| Compound | Method | Unit-cell volume (24 atoms) [Å³] |
|---|---|---|
| hexachlorobenzene (C6Cl6) | PET-MAD-S 1.6+D3(BJ) (machine-learned potential) | 440.8 |